Computed values

Crystal & Symmetry & Theory & Remark & Result \\
\hline
FeAl2Sb3 & P3m1 & r2SCAN & - & magnetic moment 0.00 μB per formula unit \\
RuTiSrBaO$_6$ & #216 & AM05 & another spin order may be lower & magnetic moment per formula unit 1.88 μB \\